cubic La3 Pd3 Te4 in I-43d was studied in r2SCAN+rVV10, where its number of electrons in occupied 5d states per La atom equals 2.1, its occupied La 5d band center relative to the Fermi level equals -3.98 eV, its number of electrons in occupied 4f states per La atom equals 0.2, its occupied La 4f band center relative to the Fermi level equals -2.89 eV, its number of electrons in occupied 4d states per Pd atom equals 9.2 and its occupied Pd 4d band center relative to the Fermi level equals -4.26 eV. Within DFT (PBEsol), tetragonal Al2 Hf1 Zn1 in I4/mmm is found to have an average volume per atom of 17 Å³ per atom. Within HSE03, trigonal Hf1 N3 Nb1 Zr1 in P3m1 is found to have a frequency of the lowest Γ-point optical mode (negative values denote imaginary frequencies) of 125.3 cm-1. Within HSE06 hybrid DFT, trigonal Ag2 Ga1 In1 O4 in P-3m1 is found to have a computed VBM–CBM gap of 1.8 eV. Within HSE06 hybrid DFT, orthorhombic Br3 Fe1 Na1 in Ama2 is found to have a computed minimum direct energy gap of 3.75 eV. Within r2SCAN meta-GGA, orthorhombic Pd2 Y1 Zr1 in Amm2 is found to have a Fermi-level DOS projected onto Y 4d orbitals (per eV per Y atom) of 0.67, a Fermi-level DOS projected onto Zr 4d orbitals (per eV per Zr atom) of 1.11 and a Fermi-level DOS projected onto Pd 4d orbitals (per eV per Pd atom) of 0.12. Within r2SCAN meta-GGA, amorphous Co72Hf15Al7Cr6 (remark: a learned potential made the glass) is found to have a harmonic specific heat at 100 K of 0.195 J g⁻¹ K⁻¹, a harmonic specific heat at 150 K of 0.255 J g⁻¹ K⁻¹, a harmonic specific heat at 200 K of 0.285 J g⁻¹ K⁻¹, a harmonic specific heat at 250 K of 0.301 J g⁻¹ K⁻¹, a harmonic specific heat at room temperature of 0.311 J g⁻¹ K⁻¹ and a harmonic specific heat at 400 K of 0.321 J g⁻¹ K⁻¹. Within r2SCAN+rVV10, a tetragonal MgF$_{2}$(110)/cubic HfO$_{2}$(110) stack, lattice match 3 is found to have a work of separation W$_{sep}$ of 1.17 J m⁻², a shortest nearest-neighbour distance across the interface of 2.01 Å and an interface dipole Δ of 2.79 eV.